Computed values

A neutral O vacancy in BaSi4O9 [P321] (site 3f at 0.53 0 0.5, O-rich) was studied in r2SCAN, where its unrelaxed formation energy equals 6.68 eV and its change of net moment equals 0.0 μB.